DFT results

compound	symmetry	system	functional	remark	result
MgPdPt2O6	Cmmm	at T = 600 K	r2SCAN	-	lattice component of thermal conductivity (κ_l) 13 W m-1 K-1; monoisotopic lattice thermal conductivity 13 W m-1 K-1; lattice thermal conductivity including grain-boundary scattering (100 nm grains) 8.0 W m-1 K-1; lattice thermal diffusivity 3.8 mm²/s; isochoric heat capacity Cv 3.39 MJ/(m³ K); heat-capacity-weighted phonon–phonon linewidth in per cent of frequency 2.5
Ba2FeScO5	P21/m	at 300 K	r2SCAN+U	-	a-axis phonon thermal conductivity κ_ph 2.5 W m-1 K-1; κ_L along b 3.6 W m-1 K-1; c-axis lattice thermal conductivity 2.6 W m-1 K-1
NiMn4O8	C2/m	at T = 300 K	r2SCAN+U	-	lattice component of thermal conductivity (κ_l) 15 W m-1 K-1; monoisotopic lattice thermal conductivity 15 W m-1 K-1; lattice thermal conductivity including grain-boundary scattering (100 nm grains) 9.1 W m-1 K-1; lattice thermal diffusivity 5.4 mm²/s; isochoric heat capacity Cv 2.67 MJ/(m³ K); heat-capacity-weighted phonon–phonon linewidth in per cent of frequency 1.1
NiIn2Se4	P1	at T = 300 K	r2SCAN+rVV10	-	a-axis phonon thermal conductivity κ_ph 1.9 W m-1 K-1; κ_L along b 2.0 W m-1 K-1; c-axis lattice thermal conductivity 2.2 W m-1 K-1
Sr6AlIr2O12	C2/m	at T = 300 K	r2SCAN	-	lattice component of thermal conductivity (κ_l) 3.6 W m-1 K-1; monoisotopic lattice thermal conductivity 3.6 W m-1 K-1; lattice thermal conductivity including grain-boundary scattering (100 nm grains) 2.6 W m-1 K-1; lattice thermal diffusivity 1.4 mm²/s; isochoric heat capacity Cv 2.54 MJ/(m³ K); heat-capacity-weighted phonon–phonon linewidth in per cent of frequency 2.9
AgMnIn4S8	R3m	at 300 K	r2SCAN	metallic, and in good metals electrons carry most of the heat; the lattice part leaves out scattering by electrons, so may be too high	lattice component of thermal conductivity (κ_l) 2.3 W m-1 K-1; monoisotopic lattice thermal conductivity 2.3 W m-1 K-1; lattice thermal conductivity including grain-boundary scattering (100 nm grains) 1.4 W m-1 K-1; lattice thermal diffusivity 1.3 mm²/s; isochoric heat capacity Cv 1.72 MJ/(m³ K); heat-capacity-weighted phonon–phonon linewidth in per cent of frequency 3.4
Ca3C3Se	P1	at T = 300 K	r2SCAN	-	lattice component of thermal conductivity (κ_l) 2.9 W m-1 K-1; monoisotopic lattice thermal conductivity 2.9 W m-1 K-1; lattice thermal conductivity including grain-boundary scattering (100 nm grains) 2.3 W m-1 K-1; lattice thermal diffusivity 1.6 mm²/s; isochoric heat capacity Cv 1.81 MJ/(m³ K); heat-capacity-weighted phonon–phonon linewidth in per cent of frequency 3.0
BaY2ZnO5	Pnma	at T = 600 K	r2SCAN	-	a-axis phonon thermal conductivity κ_ph 1.8 W m-1 K-1; κ_L along b 2.3 W m-1 K-1; c-axis lattice thermal conductivity 1.9 W m-1 K-1